Computed values

Calculations on Ir$_2$NiYB [P4/mmm] with DFT-r2SCAN yield a colour parameter L* of 78, a CIELAB a* of -2, a colour coordinate b* of 3 and a chroma in the CIE L*a*b* colour space of 3. Calculations on ZnAu$_2$Ba [R-3m] with DFT-r2SCAN yield a colour parameter L* of 81, a CIELAB a* of 0.00, a colour coordinate b* of 6 and a chroma in the CIE L*a*b* colour space of 6. With DFT-r2SCAN, we obtain for La2YPt3Ge4 [P-4m2] a colour parameter L* of 74, a CIELAB a* of 3, a colour coordinate b* of 1 and a chroma in the CIE L*a*b* colour space of 3. Calculations on Sr3MgGa [Cmcm] with DFT-r2SCAN yield a colour parameter L* of 79, a CIELAB a* of 4, a colour coordinate b* of -2 and a chroma in the CIE L*a*b* colour space of 5.